DFT results

- Ba6Ir5O16 [Cmce]: r²SCAN K 95.9 GPa
- V10Ge6B [P-31m]: r²SCAN K 172 GPa
- Zr2IrGa3 [P63/mmc]: r²SCAN K 144 GPa
- Sr2TiMoO6 [P21/c]: r2SCAN+U K 180 GPa